DFT results

Formula  Space group  Functional  Remark  Result
non-crystalline Ag20As33Se47 (at.%)  -  r2SCAN+rVV10  a learned potential made the glass  ρ 5.545 g/cc; tensile modulus 27.1 GPa; CN_avg 3.45; mean bond length 2.586 Å; formation energy E_f -0.0275 eV/atom
RhLiNaKH6  F-43m  r2SCAN meta-GGA  -  bulk modulus 38 GPa